Computed values

When monoclinic lithium manganese scandium selenide (Li2MnScSe4) (P2/m, No. 10) is calculated with DFT (r2SCAN), the energy above the ground-state hull is 22 meV/atom, the cohesive energy is 3.97 eV atom⁻¹, the density of states at the Fermi level is 0.20 per eV per atom, the γ_bare is 3.84 mJ/(mol K²) and the ρ is 4.50 g/cm^3.